DFT results

| compound | space group | method | harmonic vibrational entropy at 298 K from r2SCAN [J/(mol K)] | frequency of the top phonon branch at Γ at the r2SCAN level, ignoring LO-TO splitting [1/cm] | most negative vibrational frequency with the r2SCAN meta-GGA (0 if all frequencies are real) [1/cm] | min ω_opt(Γ) (r2SCAN, < 0 if imaginary) [1/cm] | first moment of the normalized r2SCAN phonon density of states [1/cm] | phonon zero-point energy computed with the r2SCAN functional [meV/atom] |
|---|---|---|---|---|---|---|---|---|
| monoclinic V3Ni7 | C2/m | r2SCAN, harmonic | 268 | 293 | 0 | 135 | 209 | 38.8 |
| orthorhombic TiVB3 | Cmcm | r2SCAN, harmonic | 50.5 | 885 | 0 | 193 | 523 | 97.3 |
| ZrSi2-type HfSi2 | - | r2SCAN, harmonic | 74.7 | 455 | 0 | 112 | 246 | 45.8 |
| tetragonal Zr5Ge4 | P41212 | r2SCAN, harmonic | 285.3 | 278 | 0 | 67 | 173 | 32.2 |
| cubic Ti4Cu2O | Fd-3m | r2SCAN, harmonic | 171.5 | 460 | 0 | 123 | 245 | 45.6 |
| Ti6In2O | C2/m | r2SCAN, harmonic | 249.3 | 477 | 0 | 98 | 217 | 40.4 |
| orthorhombic BaZn2Sb2 | Pnma | r2SCAN, harmonic | 222.0 | 194 | 0 | 35 | 108 | 20.1 |
| Sc6SbO12 | R-3 | r2SCAN, harmonic | 346 | 730 | 0 | 126 | 352 | 65.5 |